Formula & Space group & Theory & Result \\
\hline
TlGaSeTe & R3m & PBE+D3(BJ) & cell volume (hexagonal axes, 12 atoms) 360.5 Å³ \\
tetragonal MgScNO & P4/mmm & PET-OMAD-S (machine-learned potential) & unit cell volume (4 atoms) 41.88 Å³ \\
tetragonal LaNiRuSn$_2$ & I$\bar{4}$m2 & HSE & unit cell volume 213.3 Å³; number of atoms in the cell 10; volume per atom 21.33 Å³ \\
monoclinic In$_3$AlS$_6$ & Cm & r2SCAN+D3(BJ) & unit-cell volume 448.2 Å³; number of formula units Z 2 \\
tetragonal WMo$_4$Si$_3$ & I4/mcm & GGA-PBEsol & unit cell volume 452.1 Å³; number of atoms in the cell 32 \\
hexagonal YGe$_2$ & P6/mmm & r²SCAN & unit-cell volume 64.79 Å³; number of formula units Z 1 \\
orthorhombic MgSc$_2$S$_4$ & Pnma & r²SCAN & volume of the unit cell (Z = 4) 597.5 Å³; volume per atom 21.34 Å³ \\
trigonal Zn$_6$SSe$_5$ & P3m1 & vdW-DF-cx & unit cell volume (Z = 1) 274.0 Å³ \\
rhombohedral Hf$_3$InPbB$_2$N & R3m & r²SCAN & unit cell volume (hexagonal axes) 378.2 Å³; number of atoms in the cell 24 \\
GaAlPBi & Pmm2 & GGA-PBE & unit-cell volume (4 atoms) 105.9 Å³; volume per atom 26.48 Å³ \\
tetragonal YScP$_2$O$_8$ & I$\bar{4}$m2 & GGA-PBE & unit cell volume 276.2 Å³; number of formula units Z 2 \\
Na3YBr6 & P21/c & r²SCAN & unit-cell volume 592.0 Å³; number of formula units Z 2 \\